With PET-MAD-S 1.6 (machine-learned potential), we obtain for Li$_{2}$RaSiS$_{4}$ (space group I$\bar{4}$2m) a unit-cell volume (Z = 2) of 374.1 Å³.
With GFN1-xTB (tight binding), we obtain for Ge4SiC3 (space group P3m1) a unit cell volume (Z = 1) of 124.2 Å³.
Calculations on InGa$_{3}$Te$_{2}$Se$_{2}$ (space group P3m1) with PET-OMat-S+D3(BJ) (machine-learned potential) yield a cell volume of 225.3 Å³ and a number of formula units Z of 1.
Calculations on ScAg$_{3}$AsPO$_{8}$ (space group Cm) with PBEsol yield a unit-cell volume of 362.9 Å³ and a number of formula units Z of 2.